{"compound": "PdNiSi2", "space_group": "Pmn21", "method": "PBE", "unit cell volume [Å³]": 110.3, "number of formula units Z": 2}
{"compound": "NaReN2", "space_group": "P21/m", "method": "r²SCAN", "volume of the conventional unit cell [Å³]": 86.16, "number of atoms in the cell": 8}
{"compound": "PbCrO4", "space_group": "Cmmm", "method": "PBEsol", "cell volume [Å³]": 140.1, "number of atoms in the cell": 12}
{"compound": "Cs2AgBiCl6 double perovskite", "space_group": "Fm-3m", "method": "r²SCAN+rVV10", "cell volume V [Å³]": 1232, "number of atoms in the cell": 40, "volume per atom [Å³]": 30.79}
{"compound": "Li5OI3", "space_group": "P4/m", "method": "PBE", "volume of the unit cell [Å³]": 188.2, "number of atoms in the cell": 9, "volume per atom [Å³]": 20.91}
{"compound": "Ruddlesden-Popper Sr2TiO4", "space_group": "I4/mmm", "method": "MACE-MPA-0 (machine-learned potential)", "unit cell volume [Å³]": 196.0, "number of atoms in the cell": 14}
{"compound": "UOsGa5", "space_group": "P4/mmm", "method": "r²SCAN", "conventional cell volume [Å³]": 127.3, "number of formula units Z": 1}
{"compound": "La6TlIn", "space_group": "Fm-3m", "method": "r²SCAN+rVV10", "unit cell volume (Z = 4) [Å³]": 1023}
{"compound": "BaAg2Al", "space_group": "Cmcm", "method": "PBEsol", "conventional cell volume (Z = 4) [Å³]": 400.2}
{"compound": "MgCd2Y3Au2Ag", "space_group": "Ama2", "method": "r²SCAN", "unit cell volume [Å³]": 815.7, "number of atoms in the cell": 36, "volume per atom [Å³]": 22.66}
{"compound": "Cd3Fe(SO4)4", "space_group": "Pm", "method": "r²SCAN", "conventional cell volume [Å³]": 289.0, "number of formula units Z": 1}
{"compound": "VOS", "space_group": "Cmmm", "method": "PBEsol", "volume of the unit cell (Z = 4) [Å³]": 153.7}
{"compound": "KBiS2", "space_group": "P-3m1", "method": "r²SCAN", "volume of the unit cell [Å³]": 110.3, "number of formula units Z": 1}
{"compound": "Tl2TeSeO6F2", "space_group": "Pm", "method": "r²SCAN+D3(BJ)", "volume of the unit cell [Å³]": 197.4, "number of atoms in the cell": 12}
{"compound": "antifluorite Na2Se", "space_group": "Fm-3m", "method": "PET-OMat-S (machine-learned potential)", "unit-cell volume (12 atoms) [Å³]": 322.2}
{"compound": "WMoO6", "space_group": "P3m1", "method": "PBEsol", "cell volume V [Å³]": 335.7, "number of atoms in the cell": 24}
{"compound": "Al2B4SbAs5", "space_group": "Cm", "method": "SevenNet-l3i5 (machine-learned potential)", "volume of the unit cell (24 atoms) [Å³]": 414.3}
{"compound": "Ti2Nb3Ge3", "space_group": "P3", "method": "r²SCAN", "volume of the conventional unit cell [Å³]": 266.6, "number of atoms in the cell": 16}
{"compound": "PdC", "space_group": "Fm-3m", "method": "r²SCAN", "cell volume (8 atoms) [Å³]": 85.52}
{"compound": "Y3Sc2InP6", "space_group": "P3m1", "method": "PET-OMAD-S (machine-learned potential)", "unit cell volume [Å³]": 245.8, "number of atoms in the cell": 12}
{"compound": "MgHg2ZnTe4", "space_group": "R3m", "method": "r²SCAN", "conventional cell volume (hexagonal axes, 24 atoms) [Å³]": 799.4, "volume per atom [Å³]": 33.31}
{"compound": "Ba2ZrSnO6", "space_group": "P4/mmm", "method": "PBE", "cell volume [Å³]": 149.2, "number of formula units Z": 1}
{"compound": "V2O5", "space_group": "Fdd2", "method": "r²SCAN", "volume of the conventional unit cell [Å³]": 1019, "number of atoms in the cell": 56, "volume per atom [Å³]": 18.19}
{"compound": "AuPd3", "space_group": "Cmmm", "method": "PET-OMat-S (machine-learned potential)", "cell volume V (8 atoms) [Å³]": 127.6}
{"compound": "CdHg2Zn2Se5", "space_group": "R3m", "method": "PET-OMAD-S (machine-learned potential)", "cell volume (hexagonal axes) [Å³]": 780.2, "number of formula units Z": 3}
{"compound": "PbCdSn2Se4", "space_group": "Pmmm", "method": "MS-PBEl", "unit cell volume (8 atoms) [Å³]": 214.8}
{"compound": "C15 CaAl2", "space_group": "Fd-3m", "method": "r²SCAN", "cell volume V (Z = 8) [Å³]": 508.6, "volume per atom [Å³]": 21.19}
{"compound": "InCu3O2", "space_group": "R-3m", "method": "SevenNet-0 (machine-learned potential)", "remark": "doubtful: it relaxed to a cell whose proportions differ from the given one's by over 8%", "volume of the conventional unit cell (hexagonal axes) [Å³]": 265.5, "number of atoms in the cell": 18}
{"compound": "L21 Ni2TiGa", "method": "r²SCANh", "conventional cell volume (16 atoms) [Å³]": 197.0}
{"compound": "LiAuO", "space_group": "I4/mmm", "method": "PBE+D3", "unit-cell volume [Å³]": 319.9, "number of formula units Z": 8}
{"compound": "Li2TiN2", "space_group": "P-3m1", "method": "PBEsol", "unit cell volume [Å³]": 43.39, "number of atoms in the cell": 5}
{"compound": "Hf3RuCN3", "space_group": "Pm-3m", "method": "HSE06", "cell volume V (8 atoms) [Å³]": 91.21}